Formula & Space group & Functional & Remark & Result \\
\hline
ZnZr$_{4}$In$_{5}$ & P4/mmm, #123 & PET-OMAD-S (machine-learned potential) & - & volume of the conventional unit cell 208.0 Å³; number of formula units Z 1 \\
Al2Cu & P2/m & PET-OMat-S (machine-learned potential) & - & volume of the conventional unit cell (6 atoms) 86.99 Å³ \\
NbWZr$_{2}$S$_{8}$ & P3m1, #156 & GFN1-xTB (tight binding) & doubtful: it relaxed to a cell whose proportions differ from the given one's by over 8% & volume of the conventional unit cell 229.3 Å³; number of formula units Z 1 \\
YAu$_{5}$ & F$\bar{4}$3m, #216 & GGA-PBEsol & - & volume of the conventional unit cell (Z = 4) 453.9 Å³ \\
ferroelectric LiTaO$_{3}$ & R3c, #161 & PET-OMat-S (machine-learned potential) & - & volume of the conventional unit cell (hexagonal axes, Z = 6) 324.6 Å³ \\
HoCrN$_{3}$ & C2/c, #15 & GGA-PBE & - & volume of the conventional unit cell 531.6 Å³; number of atoms in the cell 40 \\
27R-SiC & - & HSE & - & volume of the conventional unit cell (hexagonal axes) 555.1 Å³; number of formula units Z 27 \\
Rb$_{2}$TeCl$_{4}$I$_{2}$ & I4/m, #87 & GGA-PBEsol & - & volume of the conventional unit cell (Z = 2) 631.2 Å³; volume per atom 35.06 Å³ \\